Calculated properties

BaSF (C2/m) was studied in DFT (PBEsol), where its volume of the conventional unit cell equals 265.8 Å³ and its number of atoms in the cell equals 12.
Within DFT (PBE), Cs2MoO4 (C2/m) is found to have a volume of the conventional unit cell of 683.5 Å³, a number of formula units Z of 4 and a volume per atom of 24.41 Å³.
In3S2 (C2/m) was studied in DFT-LDA, where its volume of the conventional unit cell equals 231.0 Å³ and its number of atoms in the cell equals 10.
Within r2SCAN meta-GGA, RbCN3O6 (P21/c) is found to have a volume of the conventional unit cell (Z = 4) of 588.7 Å³.
Ag4Sc (I4/m) was studied in DFT (PBEsol), where its volume of the conventional unit cell equals 171.8 Å³, its number of atoms in the cell equals 10 and its volume per atom equals 17.18 Å³.
Within r2SCAN meta-GGA, TiNiSi2 (Pmn2_1) is found to have a volume of the conventional unit cell (8 atoms) of 102.6 Å³.
Within DFT (PBE), InC (Fm-3m) is found to have a volume of the conventional unit cell (8 atoms) of 111.9 Å³.
HfZr4Cu (P4/mmm) was studied in r2SCAN+SOC, where its volume of the conventional unit cell equals 126.9 Å³ and its number of atoms in the cell equals 6.
Within vdW-DF3-opt2, Tl2YBiS4 (P2/m) is found to have a volume of the conventional unit cell of 211.4 Å³ and a number of atoms in the cell of 8.
CoAl4 (Cmmm) was studied in MS2, where its volume of the conventional unit cell equals 150.0 Å³, its number of formula units Z equals 2 and its volume per atom equals 15.00 Å³.
Fe2Ni3Cu (P4/mmm) was studied in r2SCAN meta-GGA, where its volume of the conventional unit cell (6 atoms) equals 66.57 Å³ and its volume per atom equals 11.09 Å³.
Within DFT (PBE), B2 RuSi is found to have a volume of the conventional unit cell of 25.34 Å³ and a number of formula units Z of 1.
Within GFN1-xTB (tight binding), cubic BAs (F-43m) is found to have a volume of the conventional unit cell of 104.4 Å³, a number of formula units Z of 4 and a volume per atom of 13.05 Å³.
SmSn2O3Cl (P4/nmm) was studied in r2SCAN+rVV10, where its volume of the conventional unit cell equals 243.7 Å³, its number of atoms in the cell equals 14 and its volume per atom equals 17.41 Å³.
Within r2SCAN+rVV10, ZrSeSI2 (P-1) is found to have a volume of the conventional unit cell of 317.8 Å³ and a number of formula units Z of 2.
Within DFT-LDA, theta-TaN (P-6m2) is found to have a volume of the conventional unit cell (Z = 1) of 20.79 Å³ and a volume per atom of 10.40 Å³.